Simulation summary

compound & symmetry & theory & remark & result \\
\hline
Na4Au2BiAs & Amm2 & r2SCAN shifted to the HSE06 gap+SOC & - & computed offset of the absorption onset above the band gap 0.10 eV; photon energy at which the direct absorption coefficient reaches 10 μm⁻¹ 0.96 eV; direct absorption coefficient at 589 nm 39 per μm; ideal PCE at 0.5 μm absorber thickness (direct transitions only) 14.8 % \\
CoO6OsPb & P312, no. 149 & r2SCAN+U shifted to the HSE06 gap & - & computed offset of the absorption onset above the band gap 0.23 eV; photon energy at which the direct absorption coefficient reaches 10 μm⁻¹ 1.15 eV; direct absorption coefficient at 589 nm 29 per μm; ideal PCE at 0.5 μm absorber thickness (direct transitions only) 19.2 % \\
C17H11NO & P-1, no. 2 & r2SCAN+rVV10 shifted to the HSE06 gap & - & computed offset of the absorption onset above the band gap 0.05 eV; photon energy at which the direct absorption coefficient reaches 10 μm⁻¹ 2.99 eV; direct absorption coefficient at 589 nm 0.00 per μm; ideal PCE at 0.5 μm absorber thickness (direct transitions only) 5.5 % \\
AlBi2Cs2K & Ibam, no. 72 & r2SCAN+rVV10 shifted to the HSE06 gap & - & computed offset of the absorption onset above the band gap 0.32 eV; photon energy at which the direct absorption coefficient reaches 10 μm⁻¹ 1.89 eV; direct absorption coefficient at 589 nm 18 per μm; ideal PCE at 0.5 μm absorber thickness (direct transitions only) 23.1 % \\
CdLi2Se4Zr & P2/m, no. 10 & r2SCAN shifted to the HSE06 gap & - & computed offset of the absorption onset above the band gap 0.25 eV; photon energy at which the direct absorption coefficient reaches 10 μm⁻¹ 2.35 eV; direct absorption coefficient at 589 nm 3.5 per μm; ideal PCE at 0.5 μm absorber thickness (direct transitions only) 25.7 % \\
AgCdKSe2 & Cmme, no. 67 & r2SCAN+rVV10 shifted to the HSE06 gap & - & computed offset of the absorption onset above the band gap 0.67 eV; photon energy at which the direct absorption coefficient reaches 10 μm⁻¹ 3.26 eV; direct absorption coefficient at 589 nm 0.00 per μm; ideal PCE at 0.5 μm absorber thickness (direct transitions only) 6.1 % \\
CrGeSe3 & P21/m, no. 11 & r2SCAN+rVV10 shifted to the HSE06 gap & - & computed offset of the absorption onset above the band gap 0.99 eV; photon energy at which the direct absorption coefficient reaches 10 μm⁻¹ 1.30 eV; direct absorption coefficient at 589 nm 45 per μm; ideal PCE at 0.5 μm absorber thickness (direct transitions only) 0.4 % \\
ErN2PaSe & I4mm, no. 107 & r2SCAN shifted to the HSE06 gap & 4f levels left out & computed offset of the absorption onset above the band gap 0.11 eV; photon energy at which the direct absorption coefficient reaches 10 μm⁻¹ 2.96 eV; direct absorption coefficient at 589 nm 0.00 per μm; ideal PCE at 0.5 μm absorber thickness (direct transitions only) 8.8 % \\
Ca6As2PCl3 & C2/m & r2SCAN+rVV10 shifted to the HSE06 gap & - & computed offset of the absorption onset above the band gap 0.17 eV; photon energy at which the direct absorption coefficient reaches 10 μm⁻¹ 2.62 eV; direct absorption coefficient at 589 nm 0.00 per μm; ideal PCE at 0.5 μm absorber thickness (direct transitions only) 15.4 % \\
Ca3Cr2LaO12Ti2 & P1, no. 1 & r2SCAN+U shifted to the HSE06 gap & - & computed offset of the absorption onset above the band gap 0.02 eV; photon energy at which the direct absorption coefficient reaches 10 μm⁻¹ 1.49 eV; ideal PCE at 0.5 μm absorber thickness (direct transitions only) 24.4 % \\
GeN4SrY2 & Cmcm, no. 63 & r2SCAN shifted to the HSE06 gap & - & computed offset of the absorption onset above the band gap 0.49 eV; photon energy at which the direct absorption coefficient reaches 10 μm⁻¹ 3.38 eV; direct absorption coefficient at 589 nm 0.00 per μm; ideal PCE at 0.5 μm absorber thickness (direct transitions only) 9.8 % \\
C20H26N4O6S2 & P-1 & r2SCAN+rVV10 shifted to the HSE06 gap & - & computed offset of the absorption onset above the band gap 0.01 eV; photon energy at which the direct absorption coefficient reaches 10 μm⁻¹ 3.02 eV; direct absorption coefficient at 589 nm 0.00 per μm; ideal PCE at 0.5 μm absorber thickness (direct transitions only) 4.3 % \\
BaGaAsO & P63mc & r2SCAN shifted to the HSE06 gap & - & computed offset of the absorption onset above the band gap 0.04 eV; photon energy at which the direct absorption coefficient reaches 10 μm⁻¹ 1.86 eV; direct absorption coefficient at 589 nm 13 per μm; ideal PCE at 0.5 μm absorber thickness (direct transitions only) 27.7 % \\
Ag5F12Mn2 & C2/m, no. 12 & r2SCAN+U shifted to the HSE06 gap & - & computed offset of the absorption onset above the band gap 0.31 eV; photon energy at which the direct absorption coefficient reaches 10 μm⁻¹ 2.10 eV; ideal PCE at 0.5 μm absorber thickness (direct transitions only) 17.8 % \\
MgPu2Br6 & C2/m & r2SCAN+rVV10 shifted to the HSE06 gap & - & computed offset of the absorption onset above the band gap 0.02 eV; photon energy at which the direct absorption coefficient reaches 10 μm⁻¹ 1.29 eV; direct absorption coefficient at 589 nm 15 per μm; ideal PCE at 0.5 μm absorber thickness (direct transitions only) 32.2 % \\
Ag2Cu2O3 & I41/amd, no. 141 & r2SCAN shifted to the HSE06 gap & - & computed offset of the absorption onset above the band gap 0.18 eV; photon energy at which the direct absorption coefficient reaches 10 μm⁻¹ 2.65 eV; direct absorption coefficient at 589 nm 0.00 per μm; ideal PCE at 0.5 μm absorber thickness (direct transitions only) 13.3 % \\